Simulation summary

Crystal; Symmetry; Functional; Result
CaPd5Sn; P4/mmm; r2SCAN meta-GGA; "Ca 3d PDOS at EF (states/eV/Ca atom) 0.25; Pd 4d PDOS at EF (states/eV/Pd atom) 0.13; Sn 5s PDOS at EF (states/eV/Sn atom) 0.095; Sn 5p PDOS at EF (states/eV/Sn atom) 0.37"
Bi2CrS4; C2/m; r2SCAN meta-GGA; "Bi 6s PDOS at EF (states/eV/Bi atom) 0.003; Bi 6p PDOS at EF (states/eV/Bi atom) 0.049; Cr 3d PDOS at EF (states/eV/Cr atom) 0.25; S 3p PDOS at EF (states/eV/S atom) 0.032"
Ti8TaNb2; C2/m; r2SCAN meta-GGA; "Ti 3d PDOS at EF (states/eV/Ti atom) 1.07; Ta 5d PDOS at EF (states/eV/Ta atom) 0.77; Nb 4d PDOS at EF (states/eV/Nb atom) 0.83"
CaZrTiIr2; I-4m2; r2SCAN meta-GGA; "Ca 3d PDOS at EF (states/eV/Ca atom) 0.38; Zr 4d PDOS at EF (states/eV/Zr atom) 0.93; Ti 3d PDOS at EF (states/eV/Ti atom) 1.31; Ir 5d PDOS at EF (states/eV/Ir atom) 0.20"
ScMgTl2; P4/mmm; r2SCAN meta-GGA; "Sc 3d PDOS at EF (states/eV/Sc atom) 0.72; Tl 6s PDOS at EF (states/eV/Tl atom) 0.040; Tl 6p PDOS at EF (states/eV/Tl atom) 0.22"
VZnGa; P4/nmm; r2SCAN meta-GGA; "V 3d PDOS at EF (states/eV/V atom) 0.90; Zn 3d PDOS at EF (states/eV/Zn atom) 0.008; Ga 4s PDOS at EF (states/eV/Ga atom) 0.042; Ga 4p PDOS at EF (states/eV/Ga atom) 0.19"
YB; Pnma; r2SCAN meta-GGA; "Y 4d PDOS at EF (states/eV/Y atom) 0.31; B 2p PDOS at EF (states/eV/B atom) 0.11"
MnFe14Zn; Cmmm; r2SCAN meta-GGA; "Mn 3d PDOS at EF (states/eV/Mn atom) 0.87; Fe 3d PDOS at EF (states/eV/Fe atom) 0.65; Zn 3d PDOS at EF (states/eV/Zn atom) 0.024"
SrCaY2Te4; P2/m; r2SCAN+rVV10; "Sr 4d PDOS at EF (states/eV/Sr atom) 0.37; Ca 3d PDOS at EF (states/eV/Ca atom) 0.31; Y 4d PDOS at EF (states/eV/Y atom) 1.15; Te 5s PDOS at EF (states/eV/Te atom) 0.004; Te 5p PDOS at EF (states/eV/Te atom) 0.067"
Hf8MoPt2; C2/m; r2SCAN meta-GGA; "Hf 5d PDOS at EF (states/eV/Hf atom) 0.54; Mo 4d PDOS at EF (states/eV/Mo atom) 0.39; Pt 5d PDOS at EF (states/eV/Pt atom) 0.15"
HfZrFe10; Pmmm; r2SCAN meta-GGA; "Hf 5d PDOS at EF (states/eV/Hf atom) 0.41; Zr 4d PDOS at EF (states/eV/Zr atom) 0.46; Fe 3d PDOS at EF (states/eV/Fe atom) 0.37"
Y2Co2Cu; Immm; r2SCAN meta-GGA; "Y 4d PDOS at EF (states/eV/Y atom) 0.55; Co 3d PDOS at EF (states/eV/Co atom) 0.42; Cu 3d PDOS at EF (states/eV/Cu atom) 0.074"